With r2SCAN, we obtain for PtRh5Te8 (space group F-43m, #216) a real part of the relative permittivity at 633 nm of 3.5 and an imaginary part of the dielectric function at 633 nm of 21.